Calculated properties

crystal  symmetry  theory  maximum phonon energy [meV]
rock-salt SeTh  -  PBEsol + SOC  25
LaMg$_{8}$Zn$_{4}$  I4/mmm, #139  r2SCAN meta-GGA  37
BaIrCuAl5  Imm2  r2SCAN meta-GGA  53
MnP-type ZrTe  Pnma  PBEsol + SOC  28
Hf2N  P-3m1  r2SCAN meta-GGA  65